Calculated properties

| Crystal | Symmetry | Method | Formation enthalpy [eV atom⁻¹] |
|---|---|---|---|
| SrSc6Bi3 | P4mm | r2SCAN meta-GGA | -0.48 |
| Fe3Ni3O8 | R-3m, no. 166 | r2SCAN meta-GGA | -1.47 |